Simulation summary

formula; symmetry; theory; result
PtN2; Pa-3; r2SCAN meta-GGA; "energy above hull 359 meV/atom; cohesive energy 4.74 eV/atom; density 13.23 g/cm³; formation energy with spin-orbit coupling 0.345 eV/atom"
monoclinic C7H10N2O6; C2/c; r²SCAN+rVV10; "energy above hull 139 meV/atom; cohesive energy 4.79 eV/atom; density 1.79 g/cm³"
monoclinic C10H14BrN3O2; Cc; r²SCAN+rVV10; "energy above hull 155 meV/atom; cohesive energy 4.66 eV/atom; density 1.67 g/cm³"
Ba2VN3; Cmce; r2SCAN meta-GGA; "energy above hull 0.0 meV/atom; cohesive energy 5.15 eV/atom; density 5.52 g/cm³"